Computed values

1. Cu$_2$Co$_2$PtNi (space group No. 123): PBEsol+DMFT electronic specific-heat coefficient γ 129.36 mJ/(mol K²)
2. MgMnO$_2$ (space group No. 166): r2SCAN+U, quasi-harmonic to first order, at constant pressure, with the electrons' part, if any r2SCAN+U isobaric heat capacity at room temperature 82.0 J/(mol K)
3. Nb$_2$WCo$_9$ (space group No. 123): r²SCAN E$_{hull}$ 82 meV per atom, cohesion energy 5.24 eV atom⁻¹, DOS at E$_F$ 0.45 per eV per atom, unrenormalized Sommerfeld coefficient γ$_0$ 12.8 mJ/(mol K²), crystal density 10.66 g cm⁻³, DFT+SOC formation energy 0.039 eV atom⁻¹
4. Nb$_2$GaC MAX phase (space group No. 194): PBEsol+DMFT at 600 K with a fixed double counting magnetic-ion PDOS normalized to the total DOS at the poorer DMFT gap edge (0 when the gap is absent or determined by a wide band) 0.00 %, electronic heat capacity coefficient by DMFT 4.52 mJ/(mol K²)
5. CaMg2Cu (space group P4/nmm): r²SCAN E$_{hull}$ 72 meV per atom, cohesion energy 2.41 eV atom⁻¹, DOS at E$_F$ 0.53 per eV per atom, unrenormalized Sommerfeld coefficient γ$_0$ 4.96 mJ/(mol K²), crystal density 2.71 g cm⁻³
6. Cr$_8$Rh (space group No. 139): r²SCAN E$_{hull}$ 54 meV per atom, cohesion energy 3.68 eV atom⁻¹, DOS at E$_F$ 0.64 per eV per atom, unrenormalized Sommerfeld coefficient γ$_0$ 13.59 mJ/(mol K²), crystal density 7.25 g cm⁻³
7. BaV$_2$O$_2$F$_8$ (space group No. 2): r2SCAN+rVV10 C$_V$ at 50 K 57 J/(mol K), C$_V$ at 100 K 130 J/(mol K), C$_V$ at 200 K 214 J/(mol K), C$_V$ at 298 K 256 J/(mol K), C$_V$ at 600 K 302 J/(mol K), C$_V$ at 1000 K 315 J/(mol K)
8. MgCr$_2$SnSe$_6$ (space group No. 146): r²SCAN phonon entropy at 50 K 33 J/(mol K), phonon entropy at 100 K 112 J/(mol K), phonon entropy at 200 K 246 J/(mol K), phonon entropy at 298 K 337 J/(mol K), phonon entropy at 600 K 506 J/(mol K), phonon entropy at 1000 K 632 J/(mol K)
9. Hf$_2$NbTe (space group No. 123): r²SCAN E$_{hull}$ 94 meV per atom, cohesion energy 5.70 eV atom⁻¹, DOS at E$_F$ 0.64 per eV per atom, unrenormalized Sommerfeld coefficient γ$_0$ 6.00 mJ/(mol K²), crystal density 11.52 g cm⁻³, DFT+SOC formation energy -0.339 eV atom⁻¹
10. Au$_9$In$_4$ with 4 of 36 Au atoms replaced by Zn: r²SCAN (remark: it fails the test of stability) volume change on formation from the elements -2.38 %, formation energy relative to the pure elements -0.1742 eV/atom, energy relative to the lowest-energy decomposition products 0.0326 eV/atom
11. La$_2$Au$_4$Al$_3$Ge (space group No. 115): r²SCAN E$_{hull}$ 38 meV per atom, cohesion energy 4.39 eV atom⁻¹, DOS at E$_F$ 0.51 per eV per atom, unrenormalized Sommerfeld coefficient γ$_0$ 12.1 mJ/(mol K²), crystal density 9.71 g cm⁻³, DFT+SOC formation energy -0.801 eV atom⁻¹
12. Ta$_5$Cr$_4$ (space group No. 139): PBEsol+DMFT electronic specific-heat coefficient γ 22.113 mJ/(mol K²)
13. CaMg$_2$MnS$_4$ (space group No. 139): r²SCAN phonon entropy at 50 K 14.4 J/(mol K), phonon entropy at 100 K 64.0 J/(mol K), phonon entropy at 200 K 160.8 J/(mol K), phonon entropy at 298 K 230.4 J/(mol K), phonon entropy at 600 K 364.0 J/(mol K), phonon entropy at 1000 K 464.8 J/(mol K)
14. amorphous Fe$_{0.76}$Zr$_{0.08}$B$_{0.16}$: r²SCAN (remark: a learned potential made the glass) S$_{vib}$ at room temperature 3.21 k_B per atom, phonon zero-point energy 45.7 meV per atom
15. Ag2InGa6 (space group C2/m): r²SCAN E$_{hull}$ 99 meV per atom, cohesion energy 2.72 eV atom⁻¹, DOS at E$_F$ 0.33 per eV per atom, unrenormalized Sommerfeld coefficient γ$_0$ 6.93 mJ/(mol K²), crystal density 7.17 g cm⁻³
16. Zr$_6$NbIn$_5$ (space group No. 65): r²SCAN E$_{hull}$ 32 meV per atom, cohesion energy 4.73 eV atom⁻¹, DOS at E$_F$ 0.64 per eV per atom, unrenormalized Sommerfeld coefficient γ$_0$ 18.0 mJ/(mol K²), crystal density 7.73 g cm⁻³